Calculated properties

formula, symmetry, system, method, result
OsSbS, Fdd2, elements: metals, r²SCAN+rVV10, lowest formation energy of an AB + BA antisite defect pair 5.62 eV
rhombohedral PtSe, R-3m, -, r²SCAN+rVV10, optical absorption per unit volume of a small spherical particle in water between 400 and 700 nm 17 μm²/μm³; optical absorption per unit volume of a small spherical particle in water between 700 and 1350 nm 6.5 μm²/μm³
monoclinic MnNbO4, C2/m, temperature: 600 K, r²SCAN+U, lattice thermal conductivity κL in the a direction 4.6 W m⁻¹ K⁻¹; b-direction phonon thermal conductivity kph 5.0 W m⁻¹ K⁻¹; κph ∥ c 2.6 W m⁻¹ K⁻¹
monoclinic Cs2Ac2PaS6, C2/m, -, r²SCAN+rVV10, volume 35.9 Å3/atom